Task: estimate the DFT (PBEsol) result for silver tantalate (AgTaO$_3$) in R$\bar{3}$c.
Answer: unit cell volume (hexagonal axes, Z = 6) 359.0 Å³

Task: estimate the DFT (PBEsol) result for Al$_2$BP$_3$ in P3m1.
Answer: volume of the unit cell (6 atoms) 104.7 Å³ and volume per atom 17.45 Å³

Q: What does optB86b-vdW give for the silver aluminum gallium sulfide Ag$_3$AlGa$_2$S$_6$ in P31m?
A: The unit cell volume is 223.9 Å³, the number of atoms in the cell is 12 and the volume per atom is 18.66 Å³.

Q: What does SevenNet-l3i5 (machine-learned potential) give for HfW5N6 in P-31m?
A: The unit cell volume is 125.6 Å³ and the number of atoms in the cell is 12.

Q: What does rVV10 give for C$_2$H$_5$F$_6$N$_2$As in P2$_1$/c?
A: The unit cell volume is 663.8 Å³ and the number of atoms in the cell is 64.

Task: estimate the r2SCAN meta-GGA result for bismuth nickelate (BiNiO$_3$) in Imma.
Answer: cell volume V 223.3 Å³ and number of formula units Z 4

Task: estimate the PET-MAD-S 1.6 (machine-learned potential) result for CsCl-type MgAg.
Answer: unit cell volume (Z = 1) 35.94 Å³ and volume per atom 17.97 Å³

Task: estimate the PBEsol+SOC result for the Ti-Mo compound TiMo$_3$ in Fm$\bar{3}$m.
Answer: cell volume (16 atoms) 243.3 Å³

Q: What does DFT (PBE) give for the barium copper iridium arsenide BaCuIrAs$_2$ in I$\bar{4}$m2?
A: The cell volume (Z = 2) is 219.1 Å³ and the volume per atom is 21.91 Å³.

Q: What does r2SCAN meta-GGA give for the Zr-Pd-Ga compound ZrPdGa$_2$ in Cmcm?
A: The cell volume V (16 atoms) is 267.4 Å³ and the volume per atom is 16.71 Å³.

Q: What does r2SCAN meta-GGA give for the La-Y-Co compound La$_3$Y$_2$Co$_2$ in C2/m?
A: The unit cell volume (14 atoms) is 394.0 Å³.

Q: What does DFT (PBEsol) give for the Hf-Rh-Cu compound HfRh$_2$Cu in P4/mmm?
A: The cell volume V (4 atoms) is 57.21 Å³.

Q: What does r2SCAN meta-GGA give for the rhenium cobalt germanide Re$_6$CoGe in P$\bar{6}$m2?
A: The cell volume (8 atoms) is 111.8 Å³.

Task: estimate the rVV10 result for ScPbPBr2 in P-6m2.
Answer: unit cell volume (Z = 1) 179.9 Å³ and volume per atom 35.99 Å³

Task: estimate the HSE06 hybrid DFT result for Zr7TaC4 in P3m1.
Answer: unit cell volume 201.1 Å³, number of atoms in the cell 12 and volume per atom 16.76 Å³

Task: estimate the r2SCAN meta-GGA result for Nb48Si15As in P1.
Answer: conventional cell volume (Z = 1) 1091 Å³

Task: estimate the r2SCAN meta-GGA result for Na2ThAs2 in P-3m1.
Answer: unit cell volume 131.9 Å³ and number of formula units Z 1

Task: estimate the rVV10 result for Hf$_2$S$_3$Se in P$\bar{3}$m1.
Answer: volume of the unit cell 282.6 Å³ and number of formula units Z 2

Task: estimate the r2SCAN+rVV10 result for Sc$_5$SbTe$_5$ in C2/m.
Answer: cell volume (Z = 2) 594.4 Å³

Task: estimate the DFT (PBEsol) result for Ti$_4$WC$_2$N$_3$ in R3m.
Answer: volume of the unit cell (hexagonal axes) 289.5 Å³ and number of formula units Z 3

Q: What does PET-OMat-S (machine-learned potential) give for ordered Ti$_{0.25}$Zr$_{0.75}$Ni in Pmmm?
A: The unit cell volume is 126.4 Å³ and the number of atoms in the cell is 8.

Q: What does EAM (force field) give for the Cu-Al compound Cu$_7$Al in R$\bar{3}$m?
A: The cell volume (hexagonal axes, 24 atoms) is 297.6 Å³.

Task: estimate the DFT-LDA result for Sr$_3$SSe$_2$ in Immm.
Answer: volume of the conventional unit cell (12 atoms) 334.4 Å³

Q: What does DFT (PBEsol) give for ZrGaAl2 in I4/mmm?
A: The volume of the conventional unit cell is 137.7 Å³ and the number of atoms in the cell is 8.